DFT results

RuRh (space group R-3m)
functional: PET-OMAD-S (machine-learned potential)
unit cell volume (hexagonal axes, Z = 3): 80.39 Å³

tetragonal Li$_{2}$BaAsP (space group I4mm, #107)
functional: r2SCAN
unit cell volume (10 atoms): 209.6 Å³

tetragonal HfAg$_{4}$ (space group I4/mmm, #139)
functional: HSE06
unit cell volume: 184.9 Å³
number of atoms in the cell: 10
volume per atom: 18.49 Å³

cubic Ba$_{2}$ZrTiO$_{6}$ (space group Fm$\bar{3}$m, #225)
functional: PBE
unit cell volume (40 atoms): 563.7 Å³
volume per atom: 14.09 Å³

cubic YScO$_{3}$ (yttrium orthoscandate) (space group Pm$\bar{3}$m, #221)
functional: r2SCAN
unit cell volume (Z = 1): 63.27 Å³

rhombohedral CsK$_{2}$Al$_{3}$Bi$_{3}$H$_{3}$ (space group R3, #146)
functional: HSE06
unit cell volume (hexagonal axes): 1007 Å³
number of formula units Z: 3
volume per atom: 27.99 Å³

monoclinic Ba$_{2}$Pt$_{6}$ZnSn (space group C2/m, #12)
functional: r2SCAN
unit cell volume (20 atoms): 458.6 Å³

monoclinic Sc$_{2}$FeRu$_{3}$C$_{2}$P$_{2}$ (space group Cm, #8)
functional: r2SCAN
unit cell volume: 264.8 Å³
number of formula units Z: 2

rhombohedral Ca$_{3}$TcO$_{6}$ (space group R$\bar{3}$, #148)
functional: r2SCAN
unit cell volume (hexagonal axes, 60 atoms): 822.6 Å³

orthorhombic TaPt (space group Pmma, #51)
functional: r2SCAN
unit cell volume (Z = 2): 64.92 Å³

GaAlSe3 (space group Cc)
functional: PBE
unit cell volume (Z = 4): 523.4 Å³

Ag5Li (space group Pmmm)
functional: LDA
unit cell volume (6 atoms): 94.24 Å³

chalcopyrite LISe (space group I$\bar{4}$2d, #122)
functional: revPBE
unit cell volume: 445.5 Å³
number of atoms in the cell: 16
volume per atom: 27.84 Å³

tetragonal SnSi$_{2}$ (space group I$\bar{4}$m2, #119)
functional: GFN1-xTB (tight binding)
unit cell volume: 301.6 Å³
number of formula units Z: 4
volume per atom: 25.13 Å³

tetragonal TiTaNiCu$_{2}$ (space group P4/nmm, #129)
functional: PBEsol
unit cell volume: 133.8 Å³
number of atoms in the cell: 10

tetragonal CeCoSb$_{2}$ (space group P4/nmm, #129)
functional: r2SCAN
unit cell volume (Z = 2): 187.2 Å³
volume per atom: 23.40 Å³